Calculations on Co<sub>4</sub>Y<sub>3</sub>Ca<sub>9</sub>O<sub>24</sub> (P1, No. 1) with r2SCAN+U yield a rate of change of the band gap with pressure of -20.7 meV/GPa, a calculated band gap volume deformation potential of 2.31 eV, a log-log slope of magnetic moment versus volume of 0.94 and a B of 112 GPa.
Calculations on K<sub>2</sub>SiP<sub>2</sub> (Ibam, No. 72) with r2SCAN+rVV10 yield a rate of change of the band gap with pressure of 16.1 meV/GPa, a calculated band gap volume deformation potential of -0.46 eV, a calculated derivative of the smallest direct gap with respect to ln V of 0.21 eV and a B of 28.4 GPa.